| compound | space group | case | theory | computed band gap [eV] | measured |
|---|---|---|---|---|---|
| RuH3 | R-3c, #167 | at 12 GPa | r2SCAN meta-GGA | 0.00 | - |
| TlGe3AsSe5 | P1, #1 | - | HSE06 hybrid DFT | 1.62 | - |
| TiMoC | I41md, #109 | - | r2SCAN meta-GGA | 0.00 | - |
| rock-salt NaCl | Fm-3m, #225 | at 6 GPa | DFT (PBE) | 5.72 | NaCl (NaCl structure, Fm-3m) at ambient pressure: band gap 8.6 eV |